DFT results

| Compound | Space group | Theory | Result |
|---|---|---|---|
| FeTa4S8 | P63/mmc | r2SCAN | 3d-projected electron count per Fe site in the occupied bands 6.4; centre of gravity of the occupied Fe 3d states with respect to the Fermi energy -3.05 eV; 5d-projected electron count per Ta site in the occupied bands 3.9; 3p-projected electron count per S site in the occupied bands 4.5; centre of gravity of the occupied S 3p states with respect to the Fermi energy -3.89 eV |
| rhombohedral Y₈SiP₃Se₄ | R3̄m, #166 | r2SCAN | 4d-projected electron count per Y site in the occupied bands 2.0; 3p-projected electron count per Si site in the occupied bands 3.3; centre of gravity of the occupied Si 3p states with respect to the Fermi energy -1.97 eV; 3p-projected electron count per P site in the occupied bands 4.0; centre of gravity of the occupied P 3p states with respect to the Fermi energy -3.31 eV; 4p-projected electron count per Se site in the occupied bands 4.7 |
| Ni2PdSn | Fm-3m | r2SCAN | 3d-projected electron count per Ni site in the occupied bands 9.0; centre of gravity of the occupied Ni 3d states with respect to the Fermi energy -1.58 eV; 4d-projected electron count per Pd site in the occupied bands 9.4; centre of gravity of the occupied Pd 4d states with respect to the Fermi energy -3.17 eV; 5s-projected electron count per Sn site in the occupied bands 1.4; centre of gravity of the occupied Sn 5s states with respect to the Fermi energy -8.51 eV |
| RbCe2Br8 | P-1 | r2SCAN+U | 4p-projected electron count per Rb site in the occupied bands 6.0; centre of gravity of the occupied Rb 4p states with respect to the Fermi energy -9.97 eV; 5d-projected electron count per Ce site in the occupied bands 1.9; 4f-projected electron count per Ce site in the occupied bands 1.0; centre of gravity of the occupied Ce 4f states with respect to the Fermi energy -0.67 eV; 4p-projected electron count per Br site in the occupied bands 5.3 |
| triclinic Tl₂CaHgF₆ | P1̄, #2 | r2SCAN | 2p-projected electron count per F site in the occupied bands 5.7; centre of gravity of the occupied F 2p states with respect to the top of the valence band -2.31 eV |
| monoclinic AsOCl | P2₁/c, #14 | r2SCAN+rVV10 | 3p-projected electron count per Cl site in the occupied bands 5.3; centre of gravity of the occupied Cl 3p states with respect to the top of the valence band -2.15 eV |
| orthorhombic KZnPuSe₃ | Cmcm, #63 | r2SCAN+rVV10 | 3p-projected electron count per K site in the occupied bands 6.0; centre of gravity of the occupied K 3p states with respect to the top of the valence band -14.26 eV; 3d-projected electron count per Zn site in the occupied bands 10; centre of gravity of the occupied Zn 3d states with respect to the top of the valence band -7.44 eV; 6d-projected electron count per Pu site in the occupied bands 2.1; 5f-projected electron count per Pu site in the occupied bands 5.4 |
| rhombohedral ordered ZrSb₀.₅As₀.₅ | R3m, #160 | r2SCAN | 4d-projected electron count per Zr site in the occupied bands 3.1; centre of gravity of the occupied Zr 4d states with respect to the Fermi energy -2.72 eV; 5s-projected electron count per Sb site in the occupied bands 1.5; centre of gravity of the occupied Sb 5s states with respect to the Fermi energy -9.80 eV; 5p-projected electron count per Sb site in the occupied bands 3.6; centre of gravity of the occupied Sb 5p states with respect to the Fermi energy -3.01 eV |
| TmZrSb | I4/mmm | r2SCAN | 5d-projected electron count per Tm site in the occupied bands 2.2; centre of gravity of the occupied Tm 5d states with respect to the Fermi energy -2.04 eV; 4d-projected electron count per Zr site in the occupied bands 3.2; centre of gravity of the occupied Zr 4d states with respect to the Fermi energy -1.48 eV; 5s-projected electron count per Sb site in the occupied bands 1.4; centre of gravity of the occupied Sb 5s states with respect to the Fermi energy -10.09 eV |
| O3-LiFeO₂ | - | r2SCAN+U | 3d-projected electron count per Fe site in the occupied bands 5.7; centre of gravity of the occupied Fe 3d states with respect to the top of the valence band -5.81 eV; 2p-projected electron count per O site in the occupied bands 5.2; centre of gravity of the occupied O 2p states with respect to the top of the valence band -2.81 eV |
| tetragonal TiCo₂Ga₅ | I4/mmm, #139 | r2SCAN | 4p-projected electron count per Ga site in the occupied bands 2.2; centre of gravity of the occupied Ga 4p states with respect to the Fermi energy -4.33 eV |
| orthorhombic TiRuAs | Pnma, #62 | r2SCAN | 4p-projected electron count per As site in the occupied bands 3.6; centre of gravity of the occupied As 4p states with respect to the Fermi energy -5.04 eV |